Computed values

At the HSE06 level, monoclinic MnNbO6Sr2 [C2/c] shows a theoretical band gap Eg of 2.72 eV. As measured, unstrained BW (β, orthorhombic Bf CrB-type, Cmcm) has a band gap of 0 eV (metallic, no gap). At the HSE06 level, CrB-type BW (-1.2% biaxial strain in the (001) plane) shows a theoretical band gap Eg of 0.00 eV. According to HSE06, cubic BaKSb [F-43m] has a theoretical band gap Eg of 1.78 eV. At the HSE06 level, triclinic AsBr8Cl24I12Sb3 [P-1] shows a theoretical band gap Eg of 1.30 eV. According to r2SCAN, rhombohedral NiO3Si [R3c] has a theoretical band gap Eg of 2.74 eV. At the HSE06 level, Na2PtRh2O6 [C2/m] shows a theoretical band gap Eg of 3.01 eV. At the HSE06 level, rhombohedral Bi2Ge2S2Te3 [R3m] shows a theoretical band gap Eg of 0.78 eV. According to r2SCAN, tetragonal F7Fr3Se [P4/mbm] has a theoretical band gap Eg of 4.83 eV. At the r²SCAN+rVV10 level, triclinic Ag2Rb2SSe3Zr [P1] shows a theoretical band gap Eg of 2.16 eV. According to PBEsol, the (010) surface of orthorhombic ordered Cs0.5K0.5C [Pnma] (14.6 Å film) has a theoretical band gap Eg of 2.57 eV. At the HSE06+D3(BJ) level, monoclinic HfS6SnZr [Cm] shows a theoretical band gap Eg of 1.26 eV. At the LDA level, Sn2PtS3Se3 [P3m1] (+1.6% biaxial strain in the (0001) plane) shows a theoretical band gap Eg of 0.15 eV.